* tetragonal V<sub>2</sub>GaO<sub>4</sub> [I4<sub>1</sub>md]: r²SCAN+U maximum altermagnetic splitting ΔE<sub>max</sub> 0.33 eV, average AM spin splitting 0.049 eV
* orthorhombic WICl<sub>2</sub> [Fdd2]: r²SCAN+U maximum altermagnetic splitting ΔE<sub>max</sub> 0.16 eV, average AM spin splitting 0.034 eV, altermagnetic (AM) stabilisation energy ΔE = min(E<sub>non</sub>-AM) − min(E<sub>AM</sub>) 0.3 meV per magnetic atom
* NaAgMnTe2 [Fdd2]: DFT (r2SCAN) maximum altermagnetic splitting ΔE<sub>max</sub> 0.33 eV, average AM spin splitting 0.075 eV, altermagnetic (AM) stabilisation energy ΔE = min(E<sub>non</sub>-AM) − min(E<sub>AM</sub>) 17.1 meV per magnetic atom
* monoclinic CuFeO<sub>5</sub>As [C2/c]: DFT (r2SCAN) maximum altermagnetic splitting ΔE<sub>max</sub> 0.32 eV, average AM spin splitting 0.078 eV, altermagnetic (AM) stabilisation energy ΔE = min(E<sub>non</sub>-AM) − min(E<sub>AM</sub>) 13.5 meV per magnetic atom
* monoclinic Os<sub>2</sub>LiNaO<sub>6</sub> [Pc]: DFT (r2SCAN) maximum altermagnetic splitting ΔE<sub>max</sub> 0.19 eV, average AM spin splitting 0.040 eV, altermagnetic (AM) stabilisation energy ΔE = min(E<sub>non</sub>-AM) − min(E<sub>AM</sub>) 50.2 meV per magnetic atom
* monoclinic ScMn<sub>2</sub>SbO<sub>6</sub> [P2<sub>1</sub>/c]: r²SCAN+rVV10 maximum altermagnetic splitting ΔE<sub>max</sub> 0.09 eV, average AM spin splitting 0.017 eV, altermagnetic (AM) stabilisation energy ΔE = min(E<sub>non</sub>-AM) − min(E<sub>AM</sub>) 4.2 meV per magnetic atom
* orthorhombic Sc<sub>2</sub>MgCl<sub>6</sub> [Fdd2]: DFT (r2SCAN) maximum altermagnetic splitting ΔE<sub>max</sub> 0.25 eV, average AM spin splitting 0.089 eV, altermagnetic (AM) stabilisation energy ΔE = min(E<sub>non</sub>-AM) − min(E<sub>AM</sub>) 1.9 meV per magnetic atom
* BaRu2O5F2 [C2]: DFT (r2SCAN) maximum altermagnetic splitting ΔE<sub>max</sub> 0.32 eV, average AM spin splitting 0.080 eV, altermagnetic (AM) stabilisation energy ΔE = min(E<sub>non</sub>-AM) − min(E<sub>AM</sub>) -0.2 meV per magnetic atom
* tetragonal FeLiF<sub>4</sub> [I4<sub>1</sub>md]: r²SCAN+rVV10 maximum altermagnetic splitting ΔE<sub>max</sub> 0.59 eV, average AM spin splitting 0.106 eV, altermagnetic (AM) stabilisation energy ΔE = min(E<sub>non</sub>-AM) − min(E<sub>AM</sub>) 29.1 meV per magnetic atom
* orthorhombic VP<sub>2</sub>O<sub>7</sub> [Fdd2]: r²SCAN+U maximum altermagnetic splitting ΔE<sub>max</sub> 0.00 eV, average AM spin splitting 0.001 eV, altermagnetic (AM) stabilisation energy ΔE = min(E<sub>non</sub>-AM) − min(E<sub>AM</sub>) 0.2 meV per magnetic atom
* tetragonal MnNiF<sub>4</sub> [I4<sub>1</sub>md]: r²SCAN+U maximum altermagnetic splitting ΔE<sub>max</sub> 0.16 eV, average AM spin splitting 0.051 eV, altermagnetic (AM) stabilisation energy ΔE = min(E<sub>non</sub>-AM) − min(E<sub>AM</sub>) 7.5 meV per magnetic atom
* CuMnF6 [Imma]: DFT (r2SCAN) maximum altermagnetic splitting ΔE<sub>max</sub> 0.35 eV, average AM spin splitting 0.061 eV, altermagnetic (AM) stabilisation energy ΔE = min(E<sub>non</sub>-AM) − min(E<sub>AM</sub>) 0.4 meV per magnetic atom
* orthorhombic VThS<sub>3</sub> [Pnma]: DFT (r2SCAN) maximum altermagnetic splitting ΔE<sub>max</sub> 0.14 eV, average AM spin splitting 0.021 eV, altermagnetic (AM) stabilisation energy ΔE = min(E<sub>non</sub>-AM) − min(E<sub>AM</sub>) 0.1 meV per magnetic atom
* AgF4 [Fdd2]: DFT (r2SCAN) maximum altermagnetic splitting ΔE<sub>max</sub> 0.12 eV, average AM spin splitting 0.014 eV, altermagnetic (AM) stabilisation energy ΔE = min(E<sub>non</sub>-AM) − min(E<sub>AM</sub>) 0.6 meV per magnetic atom
* tetragonal Co<sub>2</sub>AsO<sub>4</sub>F [I4<sub>1</sub>/amd]: r²SCAN+U maximum altermagnetic splitting ΔE<sub>max</sub> 0.41 eV, average AM spin splitting 0.051 eV, altermagnetic (AM) stabilisation energy ΔE = min(E<sub>non</sub>-AM) − min(E<sub>AM</sub>) 0.7 meV per magnetic atom
* tetragonal Mn<sub>2</sub>O<sub>5</sub>S [I4<sub>1</sub>/amd]: r²SCAN+U+rVV10 maximum altermagnetic splitting ΔE<sub>max</sub> 0.30 eV, average AM spin splitting 0.060 eV, altermagnetic (AM) stabilisation energy ΔE = min(E<sub>non</sub>-AM) − min(E<sub>AM</sub>) 0.1 meV per magnetic atom
* orthorhombic CoF<sub>3</sub> (cobalt(III) fluoride) [Imma]: r²SCAN+U maximum altermagnetic splitting ΔE<sub>max</sub> 0.23 eV, average AM spin splitting 0.035 eV, altermagnetic (AM) stabilisation energy ΔE = min(E<sub>non</sub>-AM) − min(E<sub>AM</sub>) 22.7 meV per magnetic atom
* tetragonal MoLiF<sub>4</sub> [I4<sub>1</sub>md]: r²SCAN+U maximum altermagnetic splitting ΔE<sub>max</sub> 0.08 eV, average AM spin splitting 0.016 eV, altermagnetic (AM) stabilisation energy ΔE = min(E<sub>non</sub>-AM) − min(E<sub>AM</sub>) 0.5 meV per magnetic atom
* monoclinic ZnFe<sub>3</sub>O<sub>10</sub>P<sub>2</sub> [C2]: r²SCAN+U maximum altermagnetic splitting ΔE<sub>max</sub> 0.51 eV, average AM spin splitting 0.187 eV, altermagnetic (AM) stabilisation energy ΔE = min(E<sub>non</sub>-AM) − min(E<sub>AM</sub>) 10.7 meV per magnetic atom
* monoclinic Mn<sub>4</sub>Ca<sub>3</sub>Sr<sub>3</sub>O<sub>14</sub> [Cm]: DFT (r2SCAN) maximum altermagnetic splitting ΔE<sub>max</sub> 0.08 eV, average AM spin splitting 0.008 eV, altermagnetic (AM) stabilisation energy ΔE = min(E<sub>non</sub>-AM) − min(E<sub>AM</sub>) 0.0 meV per magnetic atom
* orthorhombic NiLa<sub>2</sub>O<sub>3</sub>F<sub>2</sub> [Cccm]: r²SCAN+U maximum altermagnetic splitting ΔE<sub>max</sub> 0.22 eV, average AM spin splitting 0.016 eV, altermagnetic (AM) stabilisation energy ΔE = min(E<sub>non</sub>-AM) − min(E<sub>AM</sub>) -0.2 meV per magnetic atom
* monoclinic CoIBr [Cc]: r²SCAN+U+rVV10 maximum altermagnetic splitting ΔE<sub>max</sub> 0.25 eV, average AM spin splitting 0.063 eV, altermagnetic (AM) stabilisation energy ΔE = min(E<sub>non</sub>-AM) − min(E<sub>AM</sub>) 6.5 meV per magnetic atom
* chalcopyrite FeAgSe<sub>2</sub>: DFT (r2SCAN) maximum altermagnetic splitting ΔE<sub>max</sub> 0.18 eV, altermagnetic (AM) stabilisation energy ΔE = min(E<sub>non</sub>-AM) − min(E<sub>AM</sub>) 69.1 meV per magnetic atom
* cubic FeO(OH) (iron(III) oxide-hydroxide) [P2<sub>1</sub>3]: DFT (r2SCAN) maximum altermagnetic splitting ΔE<sub>max</sub> 0.27 eV, average AM spin splitting 0.049 eV, altermagnetic (AM) stabilisation energy ΔE = min(E<sub>non</sub>-AM) − min(E<sub>AM</sub>) 0.2 meV per magnetic atom